Simulation summary

- Y₂ZnSi (C2/m, #12): PET-OMat-S (machine-learned potential) unit-cell volume 175.7 Å³, number of formula units Z 2